Calculated properties

At the r2SCAN+rVV10 level, Y2IrSe5 in P21/m shows a unit-cell volume (16 atoms) of 359.8 Å³.

According to SevenNet-0 (machine-learned potential), TiMoC in R3m has a unit cell volume (hexagonal axes, Z = 3) of 114.6 Å³.